DFT results

cubic KSr₃SiCl₃ [#221] was studied in r²SCAN+rVV10, where its theoretical EP at the smallest direct gap equals 1.14 eV and its theoretical blueshift of the optical absorption onset from the electronic band gap equals 0.02 eV.
Within r²SCAN+rVV10, trigonal SnAsI [#156] is found to have a theoretical EP at the smallest direct gap of 2.61 eV and a theoretical blueshift of the optical absorption onset from the electronic band gap of 0.10 eV.
Within r²SCAN+rVV10, orthorhombic K₂ZnTe₂ [#72] is found to have a theoretical EP at the smallest direct gap of 0.08 eV.
orthorhombic ScSBr [#63] was studied in r²SCAN, where its theoretical EP at the smallest direct gap equals 0.00 eV.
NaSrHfSbO6 [F-43m] was studied in r²SCAN, where its theoretical EP at the smallest direct gap equals 0.00 eV.
rhombohedral Ge₃As₂Te₆ [#166] was studied in r²SCAN, where its theoretical EP at the smallest direct gap equals 6.75 eV and its theoretical blueshift of the optical absorption onset from the electronic band gap equals 0.17 eV.
Within r²SCAN+rVV10, trigonal Sn₅Sb₂Te₆Se₂ [#164] (gap: HSE06, wavelength: 589, thickness: 500) is found to have a theoretical EP at the smallest direct gap of 0.55 eV.
rhombohedral Sr₃B₂Se₆ [#167] was studied in r²SCAN+rVV10, where its theoretical EP at the smallest direct gap equals 0.00 eV.